crystal & symmetry & theory & calculated energy gap [eV] \\
\hline
tetragonal CrO2Sr & P4/mmm & HSE06 hybrid DFT & 1.94 \\
Tl2GeTe3 & Pnma & HSE06 hybrid DFT & 0.74 \\